First-principles data

| formula | space group | method | remark | result |
|---|---|---|---|---|
| CeTe2 | Immm, no. 71 | r2SCAN+rVV10 | - | net moment 0.00 μB/formula unit |
| CuIn3P2Se2 | P-4m2 | r2SCAN+rVV10 | - | net magnetic moment 0.00 μB/formula unit |
| ScPdGe | P-62m, no. 189 | r²SCAN | - | net moment 0.00 μB/formula unit |
| VCl3 | R-3, no. 148 | rev-vdW-DF2 | - | total magnetic moment per formula unit 2.0 μB |
| Li2NiPdF6 | I4/mmm | r2SCAN+U | - | total spin moment per formula unit 0.00 μB |
| GdCdTl | P63mc | r²SCAN | - | total spin moment 0.00 μB/formula unit |
| V5Au2Ge | I4/mcm | r²SCAN | - | net magnetic moment per f.u. 0.00 Bohr magnetons |
| YAl3N4 | Cm, no. 8 | r2SCAN+rVV10 | - | magnetic moment per formula unit 0.00 μB |
| WMnO4 | Cmcm | r2SCAN+rVV10 | not the ground state | net moment 5.00 μB/formula unit |
| BaYNiO4 | Pnma | HSE06 | - | total magnetic moment per formula unit 0.00 μB |
| Ir3Ge | I4/mcm | r²SCAN | - | net moment 0.00 μB/formula unit |
| K2IrO4 | C2/m, no. 12 | r²SCAN | - | total magnetic moment 0.00 μB per formula unit |